formula, space group, method, result
Ca2PF, Pmmn, r²SCAN, Ca root mean square displacement (1D RMSD) at 0 K 0.051 Å; P root mean square displacement (1D RMSD) at 0 K 0.053 Å; F root mean square displacement (1D RMSD) at 0 K 0.065 Å
K3ScSb2O6, P-3m1, r²SCAN, K root mean square displacement (1D RMSD) at 0 K 0.058 Å; Sc root mean square displacement (1D RMSD) at 0 K 0.042 Å; Sb root mean square displacement (1D RMSD) at 0 K 0.034 Å; O root mean square displacement (1D RMSD) at 0 K 0.066 Å
GaCr4Se8, F-43m, r²SCAN, Ga root mean square displacement (1D RMSD) at 0 K 0.043 Å; Cr root mean square displacement (1D RMSD) at 0 K 0.047 Å; Se root mean square displacement (1D RMSD) at 0 K 0.043 Å
Lu(SeO3)Cl, Pnma, r²SCAN, Lu root mean square displacement (1D RMSD) at 0 K 0.032 Å; Se root mean square displacement (1D RMSD) at 0 K 0.040 Å; Cl root mean square displacement (1D RMSD) at 0 K 0.064 Å; O root mean square displacement (1D RMSD) at 0 K 0.064 Å
Ca3Mo2Si3O12, Ia-3d, r2SCAN+U, Ca root mean square displacement (1D RMSD) at 0 K 0.047 Å; Mo root mean square displacement (1D RMSD) at 0 K 0.031 Å; Si root mean square displacement (1D RMSD) at 0 K 0.039 Å; O root mean square displacement (1D RMSD) at 0 K 0.053 Å
PbGaO(BO3), Pnma, r²SCAN, Pb root mean square displacement (1D RMSD) at 0 K 0.033 Å; Ga root mean square displacement (1D RMSD) at 0 K 0.038 Å; B root mean square displacement (1D RMSD) at 0 K 0.052 Å; O root mean square displacement (1D RMSD) at 0 K 0.055 Å
SrLu2O4 (strontium lutetium oxide), Cmcm, r²SCAN, Sr root mean square displacement (1D RMSD) at 0 K 0.039 Å; Lu root mean square displacement (1D RMSD) at 0 K 0.029 Å; O root mean square displacement (1D RMSD) at 0 K 0.055 Å
Zr5Sb3S, P63/mcm, r²SCAN, Zr root mean square displacement (1D RMSD) at 0 K 0.038 Å; Sb root mean square displacement (1D RMSD) at 0 K 0.035 Å; S root mean square displacement (1D RMSD) at 0 K 0.047 Å
Bi2FePd3O8, P-1, r2SCAN+U, Bi root mean square displacement (1D RMSD) at 0 K 0.032 Å; Fe root mean square displacement (1D RMSD) at 0 K 0.040 Å; Pd root mean square displacement (1D RMSD) at 0 K 0.032 Å; O root mean square displacement (1D RMSD) at 0 K 0.054 Å
ordered In0.25Ga0.75N, P3m1, r²SCAN, In root mean square displacement (1D RMSD) at 0 K 0.034 Å; Ga root mean square displacement (1D RMSD) at 0 K 0.036 Å; N root mean square displacement (1D RMSD) at 0 K 0.050 Å
Ti2Ni2GeSb, I-42d, r²SCAN, Ti root mean square displacement (1D RMSD) at 0 K 0.042 Å; Ni root mean square displacement (1D RMSD) at 0 K 0.040 Å; Ge root mean square displacement (1D RMSD) at 0 K 0.038 Å; Sb root mean square displacement (1D RMSD) at 0 K 0.032 Å
CuAuSe2S2, P21/m, r²SCAN, Cu root mean square displacement (1D RMSD) at 0 K 0.052 Å; Au root mean square displacement (1D RMSD) at 0 K 0.033 Å; Se root mean square displacement (1D RMSD) at 0 K 0.043 Å; S root mean square displacement (1D RMSD) at 0 K 0.052 Å